Computed values

1. ZnTe (F-43m): rev-vdW-DF2 longitudinal velocity of sound 3.68 km/s, speed of sound (shear) 2.00 km/s, characteristic Debye temperature Θ 215 K; vs lab value: longitudinal speed of sound 3.8 km/s (298 K), Debye temperature 223 K (zincblende, from elastic constants, low-temperature limit)